DFT-PBEsol run on RuPt2Zn [P4/mmm] finished: elastic stiffness constant C13 = 205.8 GPa, elastic stiffness constant C33 = 329.9 GPa, elastic stiffness constant C44 = 109.6 GPa, intraband plasma frequency ωp (isotropic average) = 5.682 eV, ħω_p,ab = 5.554 eV, Drude plasma frequency for light polarized along c = 5.928 eV
hybrid DFT (HSE06) run on Sc2InN [R-3m] finished: elastic stiffness constant C13 = 47.36 GPa, elastic stiffness constant C33 = 223.4 GPa, elastic stiffness constant C44 = 69.92 GPa, isotropic Poisson ratio (VRH) = 0.216, longitudinal wave velocity of the polycrystalline aggregate = 6.324 km s⁻¹, aggregate shear-wave velocity VS = 3.807 km s⁻¹
DFT-PBEsol run on InAl2AsP2 [P3m1] finished: elastic stiffness constant C13 = 40.98 GPa, elastic stiffness constant C33 = 142.9 GPa, elastic stiffness constant C44 = 33.27 GPa, isotropic Poisson ratio (VRH) = 0.282, hardness (Vickers, empirical estimate) = 5.754 GPa, longitudinal wave velocity of the polycrystalline aggregate = 5.817 km s⁻¹
DFT-PBEsol run on Cs2CuAuCl2Br4 [I4/mmm] finished: elastic stiffness constant C13 = 6.47 GPa, elastic stiffness constant C33 = 26.84 GPa, elastic stiffness constant C44 = 5.60 GPa, isotropic Poisson ratio (VRH) = 0.290, longitudinal wave velocity of the polycrystalline aggregate = 2.302 km s⁻¹, aggregate shear-wave velocity VS = 1.251 km s⁻¹
hybrid DFT (HSE06) run on LaCu2Au [P4/mmm] finished: elastic stiffness constant C13 = 50.63 GPa, elastic stiffness constant C33 = 69.60 GPa, elastic stiffness constant C44 = 9.11 GPa, isotropic Poisson ratio (VRH) = 0.426, longitudinal wave velocity of the polycrystalline aggregate = 2.866 km s⁻¹, aggregate shear-wave velocity VS = 1.026 km s⁻¹